First-principles data

formula & space group & case & functional & remark & result \\
\hline
NASICON-type RbSn$_2$(PO$_4$)$_3$ & - & p-type carriers & HSE06 with spin–orbit coupling & The holes are so heavy that they may hop rather than move in bands, which the calculation assumes & Seebeck coefficient S at T = 900 K and doping concentration 1e+18 cm⁻³ 869 μV/K; Seebeck coefficient S at T = 900 K and doping concentration 1e+19 cm⁻³ 671 μV/K; Seebeck coefficient S at T = 900 K and doping concentration 1e+20 cm⁻³ 473 μV/K; Seebeck coefficient S at T = 900 K and doping concentration 1e+21 cm⁻³ 275 μV/K \\
WO(P2O7) & Pnma & electrons & r2SCAN with spin–orbit coupling & - & Seebeck coefficient S at T = 900 K and doping concentration 1e+18 cm⁻³ -777 μV/K; Seebeck coefficient S at T = 900 K and doping concentration 1e+19 cm⁻³ -578 μV/K; Seebeck coefficient S at T = 900 K and doping concentration 1e+20 cm⁻³ -379 μV/K; Seebeck coefficient S at T = 900 K and doping concentration 1e+21 cm⁻³ -175 μV/K \\
Ba2Pd(AsO4)2 & C2/m & holes & HSE06 with spin–orbit coupling & The holes are so heavy that they may hop rather than move in bands, which the calculation assumes & Seebeck coefficient S at T = 900 K and doping concentration 1e+18 cm⁻³ 800 μV/K; Seebeck coefficient S at T = 900 K and doping concentration 1e+19 cm⁻³ 602 μV/K; Seebeck coefficient S at T = 900 K and doping concentration 1e+20 cm⁻³ 403 μV/K; Seebeck coefficient S at T = 900 K and doping concentration 1e+21 cm⁻³ 200 μV/K \\
AgVF$_6$ & P4$_2$/mcm & electron carriers & HSE06 with spin–orbit coupling & The electrons are so heavy that they may hop rather than move in bands, which the calculation assumes & Seebeck coefficient S at T = 900 K and doping concentration 1e+18 cm⁻³ -921 μV/K; Seebeck coefficient S at T = 900 K and doping concentration 1e+19 cm⁻³ -723 μV/K; Seebeck coefficient S at T = 900 K and doping concentration 1e+20 cm⁻³ -524 μV/K; Seebeck coefficient S at T = 900 K and doping concentration 1e+21 cm⁻³ -325 μV/K \\
CuScHfSe$_4$ & Imma & electron carriers & HSE06 with spin–orbit coupling & - & Seebeck coefficient S at T = 900 K and doping concentration 1e+18 cm⁻³ -128 μV/K; Seebeck coefficient S at T = 900 K and doping concentration 1e+19 cm⁻³ -274 μV/K; Seebeck coefficient S at T = 900 K and doping concentration 1e+20 cm⁻³ -144 μV/K \\
Nd$_2$HgO$_4$ & C2/m & p-type carriers & DFT-HSE06 & - & Seebeck coefficient S at T = 900 K and doping concentration 1e+18 cm⁻³ 828 μV/K; Seebeck coefficient S at T = 900 K and doping concentration 1e+19 cm⁻³ 630 μV/K; Seebeck coefficient S at T = 900 K and doping concentration 1e+20 cm⁻³ 431 μV/K; Seebeck coefficient S at T = 900 K and doping concentration 1e+21 cm⁻³ 234 μV/K \\
double perovskite Ba$_2$HoNbO$_6$ & - & electron carriers & DFT-HSE06 & - & Seebeck coefficient S at T = 900 K and doping concentration 1e+18 cm⁻³ -767 μV/K; Seebeck coefficient S at T = 900 K and doping concentration 1e+19 cm⁻³ -569 μV/K; Seebeck coefficient S at T = 900 K and doping concentration 1e+20 cm⁻³ -370 μV/K; Seebeck coefficient S at T = 900 K and doping concentration 1e+21 cm⁻³ -175 μV/K \\
ordered Mg$_{0.25}$Hg$_{0.75}$S & P$\bar{4}$3m & electron carriers & r2SCAN with spin–orbit coupling & The undoped crystal's own electrons and holes change the coefficient by 10 μV/K or more up to 10¹⁸ per cm³ at 900 K, and the second set's often at heavier doping and lower temperature too. Those values hang on the gap, and on giving electrons and holes the same relaxation time. r2SCAN usually makes a gap too narrow. HSE06 gives these bands a gap of 1.36 eV & Seebeck coefficient S at T = 900 K and doping concentration 1e+18 cm⁻³ -341 μV/K; Seebeck coefficient S at T = 900 K and doping concentration 1e+19 cm⁻³ -190 μV/K; Seebeck coefficient S at T = 900 K and doping concentration 1e+20 cm⁻³ -71 μV/K \\